First-principles data

Crystal & Space group & Case & Functional & Remark & Result \\
\hline
LiGdOS & P4/nmm, #129 & - & r²SCAN & - & field gradient Vzz (S) -1.26 ×10²¹ V/m²; field gradient's asymmetry (S) 0.00; quadrupole coupling size (S) 2.11 MHz; highest NQR line (S) 1.06 MHz \\
L21 Ni2TiGa & - & - & revPBE & - & spin moment of Ni 0.00 μB; spin moment of Ti 0.00 μB \\
Tb2S3 (terbium(III) sulfide) & Pnma, #62 & substitutional Hf on the Tb site, site 4c at 0.01 0.25 0.19 & HSE & 4f levels left out & transition level above valence band (+1/0) 1.30 eV; transition level below conduction band (+1/0) 0.02 eV \\
cubic SrZrO3(100)/TlAsS2(001) & - & - & r²SCAN+rVV10 with HSE06 band edges & - & valence offset (film less substrate) -0.89 eV; conduction offset (film less substrate) 1.81 eV \\